DFT results

Task: estimate the PET-OMat-S (machine-learned potential) result for Y3Ge2 [No. 127].
Answer: volume of the conventional unit cell 246.3 Å³ and number of atoms in the cell 10

Q: What does PBE+D3 give for Al4As2S3 [No. 187]?
A: The unit-cell volume is 176.9 Å³ and the number of formula units Z is 1.